{"formula": "ScP5", "sg": "P21/m", "xc": "r2SCAN", "mean Bader basin volume (Sc) [Å³]": 11.6, "mean Bader basin volume (P) [Å³]": 20.1}
{"formula": "FeCo3", "sg": "P4/nmm", "xc": "r2SCAN", "colour CIELAB (L*)": 76, "colour CIELAB (a*)": 2, "colour CIELAB (b*)": -2, "colour CIELAB (C*)": 3}